## Mg5Rh6Zn (Immm)
DFT (r2SCAN) results
unit cell volume (24 atoms): 347.5 Å³
volume per atom: 14.48 Å³

## Co3Bi (I4/mmm)
PET-OMat-S (machine-learned potential) results
unit cell volume: 110.0 Å³
number of atoms in the cell: 8